DFT results

formula & symmetry & functional & result \\
\hline
Sr$_{2}$(HSO$_{4}$)$_{2}$(SO$_{4}$) & P$\bar{1}$, no. 2 & r2SCAN+rVV10 & cell volume V (38 atoms) 459.0 Å³ \\
Ba$_{2}$CaMoO$_{6}$ & C2/m, no. 12 & DFT-PBEsol & unit-cell volume (Z = 2) 289.2 Å³; volume per atom 14.46 Å³ \\
Nb$_{12}$AlSn$_{3}$ & Pmmm, no. 47 & DFT (r2SCAN) & conventional cell volume (16 atoms) 293.8 Å³ \\
MnFe$_{4}$Pt$_{3}$Co$_{4}$ & Pmmm, no. 47 & MACE-MPA-0 (machine-learned potential) & unit cell volume (12 atoms) 154.6 Å³ \\
LaZnPO & P4/nmm & hybrid DFT (HSE06) & volume of the unit cell 145.5 Å³; number of formula units Z 2 \\
CdVF6 & R-3 & r2SCAN+U & cell volume V (hexagonal axes) 329.8 Å³; number of atoms in the cell 24 \\
CoAuS$_{2}$ & R$\bar{3}$m, no. 166 & DFT (r2SCAN) & unit cell volume (hexagonal axes, 12 atoms) 202.2 Å³ \\
Lu$_{2}$Mn$_{21}$C$_{6}$ & Fm$\bar{3}$m, no. 225 & DFT-PBE & cell volume V (Z = 4) 1199 Å³ \\
Ra$_{3}$Ba$_{13}$O$_{16}$ & Im$\bar{3}$m, no. 229 & DFT (r2SCAN) & unit cell volume 1391 Å³; number of atoms in the cell 64; volume per atom 21.73 Å³ \\
HfVBr$_{6}$ & P$\bar{3}$1m, no. 162 & PET-OMat-S+D3(BJ) (machine-learned potential) & unit cell volume 234.5 Å³; number of formula units Z 1 \\
SnBi$_{3}$Sb$_{6}$ & R3m, no. 160 & r2SCAN+rVV10 & cell volume (hexagonal axes) 960.3 Å³; number of formula units Z 3; volume per atom 32.01 Å³ \\
Ba16Mn7CrO32 & C2/m & r2SCAN+U & conventional cell volume 1655 Å³; number of atoms in the cell 112 \\